Calculated properties

Within PBE+U, Na3AgFeO3 (Cc) is found to have a conventional cell volume of 514.6 Å³ and a number of formula units Z of 4.
Within PET-MAD-S 1.6 (machine-learned potential), In$_{2}$PSb (Cm) is found to have a unit-cell volume (16 atoms) of 481.1 Å³.
Within r²SCAN+rVV10, AgCuSe$_{4}$SnZn (I$\bar{4}$) is found to have a volume of the unit cell (16 atoms) of 388.5 Å³ and a volume per atom of 24.28 Å³.
Within PBEsol, CdGe$_{2}$PdY (I$\bar{4}$m2) is found to have a unit-cell volume (Z = 2) of 189.4 Å³ and a volume per atom of 18.94 Å³.